Calculated properties

| formula | space group | functional | result |
|---|---|---|---|
| monoclinic ordered GeSe₀.₅Te₀.₅ | Cm, monoclinic | CHGNet 0.3.0 (machine-learned potential) | unit-cell volume (8 atoms) 208.4 Å³ |
| tetragonal SnTiSr₂O₆ | P4/mbm, tetragonal | rigid-ion Morse (force field) | unit cell volume 254.5 Å³; number of formula units Z 2 |
| hexagonal InKO₂ | P6₃/mmc, hexagonal | HSE | unit cell volume 115.8 Å³; number of atoms in the cell 8; volume per atom 14.47 Å³ |
| tetragonal KSbTe₂ | P4mm, tetragonal | HSE | volume of the unit cell 158.2 Å³; number of atoms in the cell 4 |
| orthorhombic PdNiCo₂ | Pmm2, orthorhombic | PET-OMat-S (machine-learned potential) | unit-cell volume (4 atoms) 48.39 Å³ |
| rhombohedral ReCoF₆ | R3̄, rhombohedral | r²SCAN+U | volume of the unit cell (hexagonal axes, 24 atoms) 311.3 Å³ |
| trigonal silver gallium sulfide | P3m1, trigonal | vdW-DF3-opt1 | unit cell volume (4 atoms) 74.54 Å³; volume per atom 18.64 Å³ |
| hexagonal GeTa₄S₈ | P6₃/mmc, hexagonal | r²SCAN+rVV10 | volume of the conventional unit cell (Z = 2) 514.0 Å³ |
| monoclinic Al₂Ga₂SbP₃ | Pm, monoclinic | LDA | volume of the conventional unit cell 351.2 Å³; number of formula units Z 2 |
| olivine ZnTm₂S₄ | - | rVV10 | unit-cell volume 661.4 Å³; number of atoms in the cell 28 |
| h-lutetium manganite | P6₃cm, hexagonal | vdW-DF-cx | conventional cell volume (30 atoms) 351.9 Å³ |
| tetragonal CdMgO₂ | P4/mmm, tetragonal | MACE-MPA-0 (machine-learned potential) | unit cell volume 47.97 Å³; number of formula units Z 1; volume per atom 11.99 Å³ |
| orthorhombic AgCuNi₁₂Co₂ | Cmmm, orthorhombic | SevenNet-0 (machine-learned potential) | unit-cell volume (Z = 2) 361.1 Å³ |
| cubic MgNiAs | F4̄3m, cubic | GGA-PBEsol | unit cell volume 187.5 Å³; number of formula units Z 4; volume per atom 15.62 Å³ |
| rhombohedral CuGeAsTe | R3m, rhombohedral | r²SCANh | volume of the unit cell (hexagonal axes, 12 atoms) 292.0 Å³ |
| Al2TeSe2 | I41md | r²SCAN+rVV10 | unit cell volume (Z = 4) 563.2 Å³ |